| formula | space group | theory | remark | surface ionisation energy calculated with HSE06 [eV] | surface HSE06 electron affinity [eV] | experiment |
|---|---|---|---|---|---|---|
| (20-1) Sm₂O₃ surface | C2/m | HSE06, as a correction to r²SCAN | 4f levels left out | 6.91 | 1.64 | - |
| (110) chalcopyrite CdSiAs₂ surface | I-42d | HSE06, as a correction to r²SCAN+rVV10 | - | 5.31 | 3.99 | CdSiAs2 (chalcopyrite, I-42d): surface electron affinity = 3.85 eV |
| (101) K₃Ta(O₂)₄ surface | I-42m | HSE06, as a correction to r²SCAN+rVV10 | about 1.8 eV more on a face of like energy | 5.37 | -0.16 | - |